YAuSnTe3 (No. 63) was studied in r²SCAN+rVV10, where its mass per unit volume equals 7.59 g/cm3.